Calculated properties

Compound  Symmetry  Theory  Result
Hf9Re4Si  P63/mmc  DFT (r2SCAN)  convex hull distance ΔE_hull 0.0 meV per atom; cohesive energy Ec 6.99 eV atom⁻¹; density of states at the Fermi energy 0.61 per eV per atom; unrenormalised electronic heat capacity coefficient 20.3 mJ/(mol K²); crystallographic density Dx 14.49 g/cm3; E_form (SOC) -0.416 eV atom⁻¹
intermetallic IrZn₇  Fm3̄m, #225  DFT (r2SCAN)  convex hull distance ΔE_hull 74 meV per atom; cohesive energy Ec 2.29 eV atom⁻¹; density of states at the Fermi energy 0.37 per eV per atom; unrenormalised electronic heat capacity coefficient 7.04 mJ/(mol K²); crystallographic density Dx 9.80 g/cm3; E_form (SOC) -0.112 eV atom⁻¹
TiW  P4/nmm  PET-OMAD-S (machine-learned potential)  lowest zone-center optical phonon frequency (negative if imaginary) 136.6 1/cm; orientation-averaged linear thermal expansion coefficient αL(300 K) 6.261 ppm/K; average Grüneisen parameter at 300 K 1.218; heat capacity at constant pressure (300 K) 47.60 J/(mol K); entropy at 298.15 K 66.88 J/(mol K)
trifluorosulfonium tetrafluoroborate ((SF₃)(BF₄))  R3m, #160  r²SCAN+rVV10, harmonic  upper-to-lower edge frequency ratio of the lowest phonon band gap (r2SCAN, 1 if no gap) 1.19; r2SCAN ZPE 79.2 meV per atom; vib. entropy (298 K, r2SCAN) 213.3 J/(mol K)